Computed values

Ag2 Ga2 In1 (P6$_{3}$/mmc, No. 194); r²SCAN; ΔE$_{hull}$: 79 meV per atom; cohesive energy per atom: 2.72 eV/atom; density of states at the Fermi energy: 0.32 per eV per atom; bare electronic specific heat coefficient γ: 3.70 mJ/(mol K²); mass per unit volume: 7.62 g/cm3
Ta3NbRu (C2/m); r²SCAN; ΔE$_{hull}$: 50 meV per atom; cohesive energy per atom: 7.54 eV/atom; density of states at the Fermi energy: 0.52 per eV per atom; bare electronic specific heat coefficient γ: 6.15 mJ/(mol K²); mass per unit volume: 14.36 g/cm3; formation energy per atom including spin-orbit coupling: -0.225 eV/atom